Simulation summary

r2SCAN meta-GGA run on Hf3Pd2Al4 (C2/m, monoclinic) finished: DOS at the Fermi level (SOC included) = 0.57 per eV per atom
r2SCAN meta-GGA run on AgAuZn (Cm, monoclinic) finished: DOS at the Fermi level (SOC included) = 0.28 per eV per atom
r2SCAN meta-GGA run on RuZnSn4 (I4/mcm, tetragonal) finished: DOS at the Fermi level (SOC included) = 0.24 per eV per atom
r2SCAN meta-GGA run on BaAg2Au (R-3m) finished: DOS at the Fermi level (SOC included) = 0.41 per eV per atom
r2SCAN meta-GGA run on VNi6Ir (Amm2, orthorhombic) finished: DOS at the Fermi level (SOC included) = 0.97 per eV per atom, E_coh with spin-orbit coupling = 4.93 eV/atom
r2SCAN meta-GGA run on BaPdInSn2 (I4mm, tetragonal) finished: DOS at the Fermi level (SOC included) = 0.33 per eV per atom
r2SCAN meta-GGA run on ZrTa2C2 (Immm) finished: DOS at the Fermi level (SOC included) = 0.29 per eV per atom, E_coh with spin-orbit coupling = 7.94 eV/atom
r2SCAN meta-GGA run on Hf6InAl (P4/mmm, tetragonal) finished: DOS at the Fermi level (SOC included) = 0.76 per eV per atom
r2SCAN meta-GGA run on La2Y3Pt4 (P21/c) finished: DOS at the Fermi level (SOC included) = 0.71 per eV per atom, E_coh with spin-orbit coupling = 5.70 eV/atom
r2SCAN+rVV10 run on SrIn2Bi2 (P6_3/mmc, hexagonal) finished: DOS at the Fermi level (SOC included) = 0.06 per eV per atom
r2SCAN meta-GGA run on Rh6IrPd (C2/m, monoclinic) finished: DOS at the Fermi level (SOC included) = 1.21 per eV per atom
r2SCAN+rVV10 run on Y6SnSb2 (P-62m, hexagonal) finished: DOS at the Fermi level (SOC included) = 0.67 per eV per atom
r2SCAN meta-GGA run on Hf6VRh5 (Pmmn, orthorhombic) finished: DOS at the Fermi level (SOC included) = 0.48 per eV per atom, E_coh with spin-orbit coupling = 6.35 eV/atom
r2SCAN meta-GGA run on Mg4Ir2B3 (C2/m, monoclinic) finished: DOS at the Fermi level (SOC included) = 0.28 per eV per atom, E_coh with spin-orbit coupling = 4.64 eV/atom
r2SCAN meta-GGA run on W2Cr3Mn (R-3m) finished: DOS at the Fermi level (SOC included) = 0.85 per eV per atom, E_coh with spin-orbit coupling = 4.58 eV/atom
r2SCAN meta-GGA run on IrPdGe2 (P2_1/m, monoclinic) finished: DOS at the Fermi level (SOC included) = 0.21 per eV per atom
r2SCAN meta-GGA run on La9Sn3C2 (P-3m1, trigonal) finished: DOS at the Fermi level (SOC included) = 0.77 per eV per atom
r2SCAN meta-GGA run on Ir2MnAl (P4/mmm) finished: DOS at the Fermi level (SOC included) = 0.36 per eV per atom, E_coh with spin-orbit coupling = 5.62 eV/atom
r2SCAN+rVV10 run on NiRu3Sb12 (R-3, rhombohedral) finished: DOS at the Fermi level (SOC included) = 0.59 per eV per atom
r2SCAN meta-GGA run on ScHfRu (Amm2) finished: DOS at the Fermi level (SOC included) = 0.62 per eV per atom, E_coh with spin-orbit coupling = 5.87 eV/atom
r2SCAN meta-GGA run on Ti2MnFePt2Ga2 (P-4m2, tetragonal) finished: DOS at the Fermi level (SOC included) = 0.61 per eV per atom
r2SCAN meta-GGA run on Sr2RhPt (Amm2, orthorhombic) finished: DOS at the Fermi level (SOC included) = 0.62 per eV per atom
r2SCAN meta-GGA run on Ba3LaBi2O9 (P-3m1, trigonal) finished: DOS at the Fermi level (SOC included) = 0.13 per eV per atom
r2SCAN meta-GGA run on TaNbNi (Fddd, orthorhombic) finished: DOS at the Fermi level (SOC included) = 1.08 per eV per atom, E_coh with spin-orbit coupling = 6.34 eV/atom
r2SCAN meta-GGA run on Zr3NiIr2Ga3 (P-62m, hexagonal) finished: DOS at the Fermi level (SOC included) = 0.34 per eV per atom
r2SCAN+rVV10 run on Ba2Cd3Bi4 (Cmce, orthorhombic) finished: DOS at the Fermi level (SOC included) = 0.30 per eV per atom
r2SCAN meta-GGA run on W2RuPt (P4/mmm, tetragonal) finished: DOS at the Fermi level (SOC included) = 0.50 per eV per atom, E_coh with spin-orbit coupling = 6.76 eV/atom
r2SCAN meta-GGA run on CoIrSn4 (P4/mmm, tetragonal) finished: DOS at the Fermi level (SOC included) = 0.40 per eV per atom
r2SCAN meta-GGA run on YAu6In2 (C2/m, monoclinic) finished: DOS at the Fermi level (SOC included) = 0.33 per eV per atom
r2SCAN meta-GGA run on La2Pt6ZnP (Pmmn, orthorhombic) finished: DOS at the Fermi level (SOC included) = 0.51 per eV per atom, E_coh with spin-orbit coupling = 5.31 eV/atom
r2SCAN meta-GGA run on HfNbMn2 (I4/mmm, tetragonal) finished: DOS at the Fermi level (SOC included) = 0.50 per eV per atom, E_coh with spin-orbit coupling = 4.73 eV/atom
r2SCAN meta-GGA run on Fe2Pd3Pt2 (Cmmm, orthorhombic) finished: DOS at the Fermi level (SOC included) = 0.66 per eV per atom